Computed values

Formula, Space group, Case, Method, Remark, Result
GeRuS, Pmn21, -, r2SCAN, -, "rms displacement at 298 K (Ge, a) 0.074 Å; rms displacement at 298 K (Ge, b) 0.061 Å; rms displacement at 298 K (Ge, c) 0.063 Å; rms displacement at 298 K (Ru, a) 0.053 Å; rms displacement at 298 K (Ru, b) 0.051 Å; rms displacement at 298 K (Ru, c) 0.052 Å"
Rb3InSi5O12(OH)2, Cc, -, r2SCAN, -, elastic constant (C11) 102 GPa; elastic constant (C12) 44.9 GPa; elastic constant (C13) 17.1 GPa; elastic constant (C22) 96.8 GPa; elastic constant (C23) 19.3 GPa; elastic constant (C33) 92.4 GPa
La3RuBi, Pnma, -, r2SCAN+rVV10, -, states at Fermi level with spin-orbit coupling 0.58 per eV per atom
Ba2Ag2F7, C2/m, -, r2SCAN, -, magnetic moment 0.09 μB per atom
AlMo5, Cmmm, -, PBEsol, -, lowest optical phonon at the zone centre (negative if imaginary) 151.8 cm⁻¹
Rb2Na3ReO6, C2/m, barium replacing rubidium (BaRb), r2SCAN with HSE06 band edges, further charges may be stable, unpaired electrons (charge +1) 0.00; unpaired electrons (charge 0) 1
La2Rh2Ga, Cmce, -, r2SCAN, -, superconducting gap 1.6 meV; gap spread 42 %; London penetration depth 97 nm; coherence length 17 nm; Sommerfeld coefficient with phonon enhancement 24 mJ/(K² mol of formula units); states of both spins at Fermi level 0.83 per eV per atom
YInTeS, R3m, -, r2SCAN + spin-orbit coupling, -, valence spin splitting 0.00 meV; valence spin splitting coefficient α 0.13 eV Å; conduction spin splitting 32 meV
Rb2CuHgBr6, P2_1/c, -, r2SCAN+U+rVV10, -, energy above hull 11 meV/atom; density 4.84 g/cm³; formation energy with spin-orbit coupling -1.102 eV/atom
Ti2Ni5Rh, Pbam, -, r2SCAN, -, plasma frequency 2.97 eV; rms Fermi velocity 2.86 ×10⁵ m/s; resistivity times mean free path 21.6 ×10⁻¹⁶ Ω m²; lowest plasma frequency 2.84 eV; highest plasma frequency 3.18 eV; resistivity times mean free path along best axis 18.5 ×10⁻¹⁶ Ω m²
Sc2AlGe2, C2/m, -, r2SCAN, -, mean Bader charge (Sc) 1.44 e; mean Bader charge (Al) 0.99 e; mean Bader charge (Ge) -1.94 e
La3Ga4Ge, I4/mcm, -, r2SCAN, -, quadrupole coupling size (Ge) 9.83 MHz; highest NQR line (Ge) 1.64 MHz